Computed values

We ran TM on AsCaNi2Si [I4mm] and found that its unit cell volume (Z = 2) is 152.9 Å³ and its volume per atom is 15.29 Å³. We ran r²SCAN on MoP2Zr2 [P4/mbm] and found that its unit cell volume (10 atoms) is 164.5 Å³ and its volume per atom is 16.45 Å³. We ran r²SCAN+rVV10 on CuInSe4Sn [I-4] and found that its unit cell volume (14 atoms) is 368.6 Å³ and its volume per atom is 26.33 Å³. When LuO4V [Cmcm] is calculated with r²SCAN, the unit cell volume is 343.0 Å³ and the number of atoms in the cell is 24. When BaO4Pb3 [Cmmm] is calculated with vdW-DF2, the unit cell volume is 330.7 Å³ and the number of atoms in the cell is 16. When Cd5MgO6 [Cm] is calculated with MACE-MPA-0 (machine-learned potential), the unit cell volume (24 atoms) is 387.5 Å³. We ran PET-OMAD-S (machine-learned potential) on SSe3Zn4 [P4/mmm] and found that its unit cell volume is 141.7 Å³ and its number of formula units Z is 1. We ran SCAN on Fe3V [Pm-3m] (remark: doubtful) and found that its unit cell volume (4 atoms) is 47.32 Å³ and its volume per atom is 11.83 Å³.